Calculated properties

When KFeNbTe3 in P21/m is calculated with r2SCAN+rVV10, the energy above hull (E<sub>hull</sub>) is 15 meV atom⁻¹, the atomization energy per atom is 3.97 eV per atom, the density of states at the Fermi level is 0.07 per eV per atom, the Sommerfeld parameter γ from the bare DOS at E<sub>F</sub> is 1.02 mJ/(mol K²), the mass per unit volume is 5.72 g/cm3 and the ΔH<sub>f</sub> (incl. SOC) is -0.613 eV per atom.
We ran DFT-r2SCAN on Nb<sub>3</sub>Sb<sub>2</sub>S<sub>6</sub> in P6<sub>3</sub>/mcm, no. 193 and found that its energy above hull (E<sub>hull</sub>) is 20 meV atom⁻¹, its atomization energy per atom is 4.82 eV per atom, its density of states at the Fermi level is 0.38 per eV per atom, its Sommerfeld parameter γ from the bare DOS at E<sub>F</sub> is 10.0 mJ/(mol K²), its mass per unit volume is 4.85 g/cm3 and its ΔH<sub>f</sub> (incl. SOC) is -0.995 eV per atom.
We ran DFT-r2SCAN on V3PdAg in I4mm and found that its energy above hull (E<sub>hull</sub>) is 72 meV atom⁻¹, its atomization energy per atom is 4.26 eV per atom, its density of states at the Fermi level is 0.79 per eV per atom, its Sommerfeld parameter γ from the bare DOS at E<sub>F</sub> is 9.30 mJ/(mol K²) and its mass per unit volume is 8.32 g/cm3.
We ran DFT-r2SCAN on Sr<sub>2</sub>PdAg in P2<sub>1</sub>/m, no. 11 and found that its energy above hull (E<sub>hull</sub>) is 0.0 meV atom⁻¹, its atomization energy per atom is 3.10 eV per atom, its density of states at the Fermi level is 0.43 per eV per atom, its Sommerfeld parameter γ from the bare DOS at E<sub>F</sub> is 4.08 mJ/(mol K²) and its mass per unit volume is 5.52 g/cm3.
We ran DFT-r2SCAN on CaIrZnSn in C2/m and found that its energy above hull (E<sub>hull</sub>) is 46 meV atom⁻¹, its atomization energy per atom is 3.99 eV per atom, its density of states at the Fermi level is 0.48 per eV per atom, its Sommerfeld parameter γ from the bare DOS at E<sub>F</sub> is 4.52 mJ/(mol K²), its mass per unit volume is 8.18 g/cm3 and its ΔH<sub>f</sub> (incl. SOC) is -0.495 eV per atom.
We ran DFT-r2SCAN on FePtAl2 in Fm-3m and found that its energy above hull (E<sub>hull</sub>) is 75 meV atom⁻¹, its atomization energy per atom is 5.07 eV per atom, its density of states at the Fermi level is 0.32 per eV per atom, its Sommerfeld parameter γ from the bare DOS at E<sub>F</sub> is 3.04 mJ/(mol K²), its mass per unit volume is 9.59 g/cm3 and its ΔH<sub>f</sub> (incl. SOC) is -0.678 eV per atom.
We ran DFT-r2SCAN on CuGa<sub>2</sub> with 1 of 7 Cu atoms replaced by Zn and found that its ΔV/V on formation from the elements is -7.94 %, its formation enthalpy is -0.0566 eV/atom and its E(compound) − E(competing phases) is 0.013 eV/atom.
When Sr<sub>2</sub>NiCuSb<sub>2</sub> in P-6m2, no. 187 is calculated with PBEsol+DMFT, the γ<sub>el</sub> is 15.696 mJ/(mol K²).